{"formula": "PbMg7Ni16O32", "sg": "No. 5", "xc": "r2SCAN+U", "magnetic moment [μB/formula unit]": 18.00}
{"formula": "SnAsI", "sg": "No. 62", "xc": "rev-vdW-DF2", "magnetic moment [μB per formula unit]": 0.00}
{"formula": "MnRuNiGe", "sg": "No. 216", "xc": "GGA-PBE", "magnetic moment per formula unit [μB]": 4.24}
{"formula": "Pd2InTe", "sg": "No. 187", "xc": "GGA-PBEsol", "total magnetic moment per formula unit [μB]": 0.00}
{"formula": "full-Heusler HfCo2Sn", "xc": "WC", "magnetic moment [μB per formula unit]": 1.90}
{"formula": "Li2MgZnGa2", "sg": "No. 141", "xc": "r²SCAN", "total magnetic moment [μB per formula unit]": 0.00}
{"formula": "TaCr", "sg": "No. 194", "xc": "r²SCAN", "net magnetic moment [μB/formula unit]": 0.00}
{"formula": "cubic chromium nitride", "xc": "BEEF-vdW", "remark": "other calculations of this phase find no net moment", "net moment [μB/formula unit]": 2.72}
{"formula": "thallium(I) selenide", "sg": "No. 157", "xc": "r2SCAN+rVV10", "total magnetic moment [μB per formula unit]": 0.00}
{"formula": "GaSi3C3N", "sg": "No. 186", "xc": "r²SCAN", "total magnetic moment [μB/formula unit]": 0.00}
{"formula": "C4H12Br4FeP", "sg": "No. 216", "xc": "rVV10", "remark": "other calculations of this phase find no net moment", "magnetic moment [μB/formula unit]": 5.00}
{"formula": "Ca2TiO4", "sg": "Fd-3m", "xc": "HSE", "net moment per formula unit [μB]": 0.00}